europium monoxide (EuO) (R3m)
functional: CHGNet 0.3.0 (machine-learned potential)
remark: not the ground state
cell volume (hexagonal axes, 6 atoms): 126.1 Å³

SrRu$_{2}$O$_{6}$ (P-31m)
functional: LDA
cell volume V: 116.4 Å³
number of atoms in the cell: 9

Nb2SiC (P63/mmc)
functional: PET-MAD-S 1.6 (machine-learned potential)
conventional cell volume: 111.2 Å³
number of atoms in the cell: 8
volume per atom: 13.90 Å³

PZO (PbZrO$_{3}$) (Pbam)
functional: PET-OMat-S (machine-learned potential)
unit cell volume (40 atoms): 587.0 Å³

BaScSb (P4/nmm)
functional: r²SCAN+rVV10
unit cell volume (6 atoms): 195.9 Å³
volume per atom: 32.65 Å³

Cu$_{4}$Al$_{2}$InGaO$_{8}$ (C2/m)
functional: r²SCAN
unit cell volume: 354.5 Å³
number of formula units Z: 2
volume per atom: 11.08 Å³

Fe$_{2}$PBr (P4mm)
functional: PBE+D3(BJ)
volume of the unit cell (4 atoms): 70.18 Å³

TiRhAl (P-62m)
functional: r²SCAN
unit-cell volume: 134.6 Å³
number of atoms in the cell: 9
volume per atom: 14.96 Å³